Computed values

- NaLiSn2Br6 (space group R3), 119Sn Mössbauer spectroscopy: r²SCAN+rVV10 site-averaged isomer shift δ_IS (CaSnO3 or SnO2 reference) 4.03 mm/s
- Sr2Pd3AgSn4 (space group P-4m2), 119Sn Mössbauer spectrum: DFT-r2SCAN site-averaged isomer shift δ_IS (CaSnO3 or SnO2 reference) 1.88 mm/s
- Sn3Te2Se (space group C2/c), 119Sn Mössbauer spectroscopy: r²SCAN+rVV10 site-averaged isomer shift δ_IS (CaSnO3 or SnO2 reference) 3.54 mm/s
- Ca2PtCu3Sn4 (space group P-4m2), 119Sn Mössbauer spectroscopy: DFT-r2SCAN site-averaged isomer shift δ_IS (CaSnO3 or SnO2 reference) 1.86 mm/s
- Sn3Bi2Sb6 (space group R-3m), 119Sn Mössbauer spectroscopy: r²SCAN+rVV10 site-averaged isomer shift δ_IS (CaSnO3 or SnO2 reference) 2.84 mm/s
- In2Sn4Bi (space group Cmmm), 119Sn Mössbauer spectrum: DFT-r2SCAN site-averaged isomer shift δ_IS (CaSnO3 or SnO2 reference) 2.87 mm/s
- AuSn2Te (space group R3m), 119Sn Mössbauer spectroscopy: r²SCAN+rVV10 site-averaged isomer shift δ_IS (CaSnO3 or SnO2 reference) 2.71 mm/s
- InSn5Se6 (space group C2/m), 119Sn Mössbauer spectroscopy: r²SCAN+rVV10 site-averaged isomer shift δ_IS (CaSnO3 or SnO2 reference) 3.63 mm/s
- Ba2InSn3 (space group Cm), 119Sn Mössbauer spectroscopy: DFT-r2SCAN site-averaged isomer shift δ_IS (CaSnO3 or SnO2 reference) 2.12 mm/s
- Ba2ScPd4Sn3 (space group P-4m2), 119Sn Mössbauer spectroscopy: DFT-r2SCAN site-averaged isomer shift δ_IS (CaSnO3 or SnO2 reference) 1.82 mm/s
- Ba2IrPd3Sn4 (space group P-4m2), 119Sn Mössbauer spectroscopy: DFT-r2SCAN site-averaged isomer shift δ_IS (CaSnO3 or SnO2 reference) 1.90 mm/s
- Sr2NiIr3Sn4 (space group P-4m2), 119Sn Mössbauer spectroscopy: DFT-r2SCAN site-averaged isomer shift δ_IS (CaSnO3 or SnO2 reference) 1.63 mm/s